| formula | space group | system | functional | remark | result |
|---|---|---|---|---|---|
| monoclinic hafnium oxide | - | Ba$_\text{Hf}$-Sc$_\text{Hf}$ associate | PBE0 | the host may rearrange around Ba_Hf–Sc_Hf(0); the host may rearrange around Ba_Hf–Sc_Hf(-1) | transition level above valence band (0/-1) 1.22 eV |
| ordered AlSb$_{0.25}$As$_{0.75}$ | P-43m | v$_\text{Al}$ | HSE06 | further charges may be stable | transition level above valence band (+3/+1) 0.52 eV; transition level below conduction band (+3/+1) 0.83 eV; transition level above valence band (+1/-1) 0.62 eV; transition level below conduction band (+1/-1) 0.74 eV; transition level above valence band (-1/-2) 0.95 eV; transition level below conduction band (-1/-2) 0.40 eV |
| KH | Fm-3m | interstitial Cu | r²SCAN with HSE06 band edges | - | transition level above valence band (+3/+2) 0.34 eV; transition level below conduction band (+3/+2) 4.16 eV; transition level above valence band (+2/+1) 0.56 eV; transition level below conduction band (+2/+1) 3.94 eV; transition level above valence band (+1/-1) 3.82 eV; transition level below conduction band (+1/-1) 0.68 eV |
| Ba$_5$Sb$_4$ | Cmce | Sn$_\text{Sb}$, site 8f at 0 0.11 0.61 | r²SCAN+rVV10 with HSE06 band edges | further charges may be stable | transition level above valence band (0/-1) 0.10 eV; transition level below conduction band (0/-1) 0.63 eV |